Calculated properties

LiMn₂O₃ (P1̄, triclinic), double counting: following, bands: pbesol, kelvin: 600 by PBEsol+DMFT at 600 K, paramagnetic => gap of the paramagnet by DMFT 2.1 eV, paramagnet's largest lasting local moment along one axis by DMFT 4.79 μB, largest instantaneous local moment along one axis by DMFT 4.81 μB